With r²SCAN with spin–orbit coupling, we obtain for Tl2RhF5 (C2/c) a spin-orbit-induced spin splitting in the valence band of 0.00 meV, a valence-band spin-splitting coefficient α of 0.00 eV Å, a spin-orbit-induced spin splitting in the conduction band of 0.00 meV and a conduction-band spin-splitting constant α of 0.00 eV Å.
With r²SCAN with spin–orbit coupling, we obtain for Cl$_{6}$IrNaTl$_{2}$ (Fm$\bar{3}$m) a spin-orbit-induced spin splitting in the valence band of 0.00 meV, a valence-band spin-splitting coefficient α of 0.00 eV Å, a spin-orbit-induced spin splitting in the conduction band of 0.00 meV and a conduction-band spin-splitting constant α of 0.00 eV Å.
With r²SCAN with spin–orbit coupling, we obtain for BaN$_{4}$Sr$_{2}$W (Pmn2$_{1}$) a spin-orbit-induced spin splitting in the valence band of 0.00 meV, a valence-band spin-splitting coefficient α of 0.09 eV Å and a spin-orbit-induced spin splitting in the conduction band of 0.00 meV.
With r²SCAN with spin–orbit coupling, we obtain for InS (I4/mmm) a spin-orbit-induced spin splitting in the valence band of 0.00 meV, a valence-band spin-splitting coefficient α of 0.00 eV Å, a spin-orbit-induced spin splitting in the conduction band of 0.00 meV and a conduction-band spin-splitting constant α of 0.00 eV Å.
With r²SCAN with spin–orbit coupling, we obtain for Ag$_{2}$Ba$_{2}$S$_{2}$Se (C2/m) a spin-orbit-induced spin splitting in the valence band of 0.00 meV, a valence-band spin-splitting coefficient α of 0.00 eV Å, a spin-orbit-induced spin splitting in the conduction band of 0.00 meV and a conduction-band spin-splitting constant α of 0.00 eV Å.
Calculations on S$_{6}$SbTl$_{3}$Y$_{2}$ (C2/m) with r²SCAN with spin–orbit coupling yield a spin-orbit-induced spin splitting in the valence band of 0.00 meV, a valence-band spin-splitting coefficient α of 0.00 eV Å, a spin-orbit-induced spin splitting in the conduction band of 0.00 meV and a conduction-band spin-splitting constant α of 0.00 eV Å.
With r²SCAN with spin–orbit coupling, we obtain for F$_{9}$PbRb$_{3}$Zn$_{2}$ (P$\bar{3}$m1) a spin-orbit-induced spin splitting in the valence band of 0.00 meV, a valence-band spin-splitting coefficient α of 0.00 eV Å, a spin-orbit-induced spin splitting in the conduction band of 0.00 meV and a conduction-band spin-splitting constant α of 0.00 eV Å.
With r²SCAN with spin–orbit coupling, we obtain for AgGa3As2Se2 (P-4m2) a spin-orbit-induced spin splitting in the valence band of 0.00 meV, a valence-band spin-splitting coefficient α of 0.07 eV Å, a spin-orbit-induced spin splitting in the conduction band of 1 meV and a conduction-band spin-splitting constant α of 0.17 eV Å.
With r²SCAN with spin–orbit coupling, we obtain for C$_{23}$H$_{19}$N$_{3}$S$_{2}$ (C2) a spin-orbit-induced spin splitting in the valence band of 1 meV and a spin-orbit-induced spin splitting in the conduction band of 0.00 meV.
Calculations on C$_{10}$H$_{4}$Cl$_{6}$N$_{2}$ (C2/c) with r²SCAN with spin–orbit coupling yield a spin-orbit-induced spin splitting in the valence band of 0.00 meV, a valence-band spin-splitting coefficient α of 0.00 eV Å, a spin-orbit-induced spin splitting in the conduction band of 0.00 meV and a conduction-band spin-splitting constant α of 0.00 eV Å.
With r²SCAN with spin–orbit coupling, we obtain for C13H14BrN3O2 (P-1) a spin-orbit-induced spin splitting in the valence band of 0.00 meV, a valence-band spin-splitting coefficient α of 0.00 eV Å, a spin-orbit-induced spin splitting in the conduction band of 0.00 meV and a conduction-band spin-splitting constant α of 0.00 eV Å.
With r²SCAN with spin–orbit coupling, we obtain for K4MgF6 (R-3c) a spin-orbit-induced spin splitting in the valence band of 0.00 meV, a valence-band spin-splitting coefficient α of 0.00 eV Å, a spin-orbit-induced spin splitting in the conduction band of 0.00 meV and a conduction-band spin-splitting constant α of 0.00 eV Å.
With r²SCAN with spin–orbit coupling, we obtain for Ba$_{5}$Ga$_{2}$Se$_{8}$ (Cmce) a spin-orbit-induced spin splitting in the valence band of 0.00 meV, a valence-band spin-splitting coefficient α of 0.00 eV Å, a spin-orbit-induced spin splitting in the conduction band of 0.00 meV and a conduction-band spin-splitting constant α of 0.00 eV Å.
With r²SCAN with spin–orbit coupling, we obtain for Ca$_{7}$HfN$_{6}$ (Ibam) a spin-orbit-induced spin splitting in the valence band of 0.00 meV, a valence-band spin-splitting coefficient α of 0.00 eV Å, a spin-orbit-induced spin splitting in the conduction band of 0.00 meV and a conduction-band spin-splitting constant α of 0.00 eV Å.
With r²SCAN with spin–orbit coupling, we obtain for BrGeTe (C2/m) a spin-orbit-induced spin splitting in the valence band of 0.00 meV, a valence-band spin-splitting coefficient α of 0.00 eV Å, a spin-orbit-induced spin splitting in the conduction band of 0.00 meV and a conduction-band spin-splitting constant α of 0.00 eV Å.
With r²SCAN with spin–orbit coupling, we obtain for MgO$_{7}$P$_{2}$Sn (P$\bar{1}$) a spin-orbit-induced spin splitting in the valence band of 0.00 meV, a valence-band spin-splitting coefficient α of 0.00 eV Å, a spin-orbit-induced spin splitting in the conduction band of 0.00 meV and a conduction-band spin-splitting constant α of 0.00 eV Å.